Simulation summary

formula	symmetry	case	method	result
Ca-Cu-Au-Al compound CaCuAu3Al8	C2/m	-	r2SCAN	density 6.918 g/cm^3; mean nearest-neighbour (NN) spacing 2.663 angstrom; cell parameter a 5.430 angstrom; unit cell dimension b 12.65 angstrom; c-axis length 6.890 angstrom; β (conventional cell) 112.5 deg
LaSnO2Br	I4mm	-	TASK	hole effective mass (harmonic mean over directions) 1.555 m0
wurtzite-derived Mg2PN3	-	[001] axis strained uniaxially by +1%	r2SCAN	E_strain 0.505 meV/atom; uniaxial stress (+ tensile, − compressive) 1.500 GPa
Ta-Mo compound TaMo2	I4/mmm	-	optB86b-vdW	volume per atom 16.2 Å^3/atom
CuY2PSe2	I-4m2	-	PBEsol	enthalpy of formation -1.01 eV atom⁻¹
CoRuBe8AlSi	R3m	-	r2SCAN	magnetic moment per atom 0.00 μB per atom
Be2Si2PAs3	C2	-	r2SCAN	enthalpy of formation -0.34 eV atom⁻¹
Hf-Rh-Co compound HfRh2Co	P4/mmm	neutral hafnium-on-cobalt antisite defect, 32-atom cell, chemical potentials of the pure elements	MACE-MPA-0 (machine-learned potential)	formation energy -1.10 eV
CdInSbSe	-	thin (11-20)-oriented layer, thickness ≈ 9 Å, indices referred to the ordered cell, As substituted for the outermost Sb	r2SCAN	conduction band minimum below the vacuum level 4.04 eV
BaSr3OTe3	P4/nmm	-	r2SCAN	volume per atom 35.3 Å^3/atom
Nb-Ru-Ir compound Nb4Ru5Ir	P-1	-	PBEsol	DOS within ~0.2 eV of EF 0.666 states/eV per atom; Hill-averaged shear modulus GH 102.7 GPa; E_VRH 273.0 GPa; Poisson's ratio (Voigt–Reuss–Hill average) 0.329; longitudinal sound speed in the polycrystalline material 5.864 km s⁻¹; isotropic aggregate VS 2.961 km s⁻¹
CoPTe	Pca21	-	r2SCAN	shear modulus G 102 GPa; elastic modulus 239 GPa; Poisson ratio (ν) 0.18; density 7.21 g/cm^3; bulk modulus of elasticity 123 GPa; universal anisotropy index A^U 0.19
TlTa(PO4)2	P-3m1	-	r2SCAN	nearest-neighbour P–O distance 1.48 angstrom; nearest-neighbour Ta–O distance 1.95 angstrom; nearest-neighbour Tl–O distance 3.13 angstrom
PtSiSb	P21/c	600 K	r2SCAN	frequency at 50% cumulative lattice thermal conductivity for 100 nm grains 70 cm⁻¹; frequency at 90% cumulative lattice thermal conductivity for 100 nm grains 116 cm⁻¹
NaLiB2N2H10	P-1	-	r2SCAN	B 2p electron count per atom (filled states) 2.4; boron 2p band centre (filled states only, valence band top at zero) -2.65 eV; N 2p electron count per atom (filled states) 4.3; nitrogen 2p band centre (filled states only, valence band top at zero) -3.79 eV; H 1s electron count per atom (filled states) 0.8; hydrogen 1s band centre (filled states only, valence band top at zero) -3.79 eV
Zn3Sc2N4 (zinc scandium nitride)	P-3m1	-	r2SCAN	volume per atom 11.4 Å^3/atom